Calculated properties

With r²SCAN+rVV10, we obtain for C9H7IN2O in P-1, No. 2 an E(VB) − E(VB−1) of 0.00 eV.
With PET-MAD-S 1.6 (machine-learned potential), we obtain for CaAu4As2 in R-3m, No. 166 a ΔE_f of -0.3 eV atom⁻¹.
With r²SCAN, we obtain for Ni4Sn in Imma, No. 74 a ΔE_f of 0.0 eV atom⁻¹.
With r²SCAN, we obtain for Ba3Hg10In in Immm a ρλ product along the least favorable axis of 37.0 ×10⁻¹⁶ Ω m².
Calculations on TaBO4 in I41/amd with Boltzmann equation in r²SCAN yield a wave-like tunneling fraction of the lattice thermal conductivity at 300 K from the Boltzmann transport equation with r2SCAN of 1.00 %, a lattice thermal conductivity anisotropy ratio κ_max/κ_min at 300 K (BTE, r2SCAN) of 1.20, a lowest directional κ_L at 300 K (r2SCAN, phonon BTE) of 43.13 W/(m K) and a r2SCAN Boltzmann-equation mean phonon linewidth relative to frequency at 300 K of 0.65 %.
With r²SCAN, we obtain for MoFe4Ni15 in P4/mmm, No. 123 a magnetic moment per atom of 1.1 μB per atom.
With OFR2, we obtain for the (001) surface of barite (barium sulphate) (3.6 Å thick film) a surface ionization energy of 6.2 eV.
Calculations on Cu2ZnSnSe3S in Cm, No. 8 with r²SCAN yield a N(E_F) with SOC of 0.001 per eV per atom.
With r²SCAN+U, we obtain for UPuCl6 in R-3, No. 148 an effective hole mass parallel to the ab plane of 46 m₀ and a hole effective mass along [001] of 30 m₀.
Calculations on CuZnAl in P21/m with r²SCAN yield a wavelength of the dip in reflectivity of 740 nm and a reflectivity at the dip of 68 %.
Calculations on Ca2Al2SiO7 in P21 with r²SCAN yield a Raman shift of the strongest line of 611 1/cm, a strongest Raman peak area as % of total spectral area of 27, a scattering efficiency per unit path length and solid angle of the strongest Raman peak of 21 ×10⁻⁹ per cm per sr, a summed Raman efficiency ΣS_i (all peaks) of 79 ×10⁻⁹ per cm per sr and an average high-frequency dielectric constant ε_∞ of 2.83.
With r²SCAN, we obtain for CaZrIr in P4/nmm, No. 129 a cell volume per atom of 25 Å³ per atom.